Crystal	Symmetry	Theory	Electronic density of states at the Fermi level N(E_F) [per eV per atom]
ScZr3Rh4	Pmmm	DFT (r2SCAN)	0.79
CaLa2Au2	P4/mbm	DFT (r2SCAN)	1.21
L12 Pt3Ga	Pm-3m	DFT (r2SCAN)	0.68
SnGeS2	Pmm2	DFT (r2SCAN)	0.022
BaMgAgAs2	I-4m2	DFT (r2SCAN)	0.45
BaCu2Sn2	P4/nmm	DFT (r2SCAN)	0.44
Mg2Ag2Ga3	C2/m	DFT (r2SCAN)	0.26
La4Ag3Au2	P-3m1	DFT (r2SCAN)	0.71
LaCo3	Pmmn	DFT (r2SCAN)	0.57
Sc4HfZr3	C2/m	DFT (r2SCAN)	1.56
Sn2Se2S	Immm	r2SCAN+rVV10	0.34
Ba2AuBi2	C2/m	r2SCAN+rVV10	0.074
SrLaMgIn	P4mm	DFT (r2SCAN)	0.66
Zr4CuN2	Cmcm	DFT (r2SCAN)	0.40
Ba2Pt2InSn3	Cm	DFT (r2SCAN)	0.37
Sc2FePd9	P4/mmm	DFT (r2SCAN)	0.62